DFT results

We ran r2SCAN+rVV10 on Hf3Pt (Pm-3n) and found that its cell volume (Z = 2) is 153.7 Å³. When Ba3ScRhBi4 (P212121) is calculated with DFT-r2SCAN, the cell volume (Z = 4) is 1287 Å³ and the volume per atom is 35.76 Å³.